First-principles data

With r²SCAN+rVV10, we obtain for Hg$_3$Se$_2$S (Cmc2$_1$) (remark: without LO-TO splitting) a highest optical phonon frequency at Γ of 265 cm^-1.